Calculated properties

We ran DFT-r2SCAN on CuSn2S4 [#227] and found that its Cu 3d orbital occupancy per atom is 9.7, its occupied Cu 3d band center relative to the Fermi level is -2.72 eV, its Sn 5s orbital occupancy per atom is 1.4, its occupied Sn 5s band center relative to the Fermi level is -7.93 eV, its Sn 5p orbital occupancy per atom is 1.9 and its S 3p orbital occupancy per atom is 4.6.
When NbSnO4 [#65] is calculated with DFT-r2SCAN, the density ρ is 6.307 g cm⁻³, the average nearest-neighbour interatomic distance is 2.034 Å, the a is 6.778 Å, the lattice parameter b is 6.899 Å, the unit-cell parameter c is 3.103 Å and the average distance from the Sn site to its 6 nearest neighbors is 2.074 Å.